Computed values

Crystal & Space group & Method & Unit-cell volume (4 atoms) [Å³] \\
\hline
alpha-SnO & P4/nmm & r2SCAN+D3(BJ) & 68.89 \\